Simulation summary

At the r2SCAN meta-GGA level, Co2PtCu2 in R-3m (on the lattice of Co2NiCu2) shows a mean density of states in a window of roughly ±0.2 eV centred on EF of 0.665 states/eV per atom, a spin polarisation in the vicinity of the Fermi level of -61.20 % and a largest on-site spin moment of 1.853 μB. At the DFT-LDA level, Heusler AlCu2Ti shows a mean density of states in a window of roughly ±0.2 eV centred on EF of 0.415 states/eV per atom and a mean Fermi speed of 5.017 10⁵ m/s. At the optB88-vdW level, NbHf2Te3SSe2 in Cm shows a mean density of states in a window of roughly ±0.2 eV centred on EF of 0.478 states/eV per atom. According to vdW-DF-cx, Mo4W2NbTa2 in C2/m has a mean density of states in a window of roughly ±0.2 eV centred on EF of 0.446 states/eV per atom. At the r²SCAN+D3(BJ)-ATM+SOC level, GaAl2In2N4As in Imm2 shows a mean density of states in a window of roughly ±0.2 eV centred on EF of 0.032 states/eV per atom. At the rSCAN level, La2Al2S in R-3m (on the lattice of La2Al2Se) shows a mean density of states in a window of roughly ±0.2 eV centred on EF of 0.405 states/eV per atom. According to r2SCAN meta-GGA, Ba2SrRuSe6 in R-3 has a mean density of states in a window of roughly ±0.2 eV centred on EF of 0.693 states/eV per atom, a spin polarisation in the vicinity of the Fermi level of -42.91 % and a largest on-site spin moment of 1.701 μB. At the WC level, InZn2N in P63/mmc (at the lattice parameters of Mg2InN) shows a mean density of states in a window of roughly ±0.2 eV centred on EF of 0.346 states/eV per atom.